Simulation summary

We ran PET-OMAD-S (machine-learned potential) on trigonal GaAlAsN [#156] and found that its unit cell volume is 66.08 Å³ and its number of formula units Z is 1.